Calculated properties

compound; space group; method; result
RbCd2ScBr8; C2/m; r2SCAN+rVV10; unit-cell volume (24 atoms) 790.8 Å³
W2MoAu2Si5; P4/nmm; r2SCAN meta-GGA; "cell volume 590.0 Å³; number of formula units Z 4"
Al2Se3; Cc; HSEsol; cell volume V (Z = 4) 488.0 Å³
C8H8O2Te2; P-1; HSE06+D3; cell volume (Z = 1) 248.1 Å³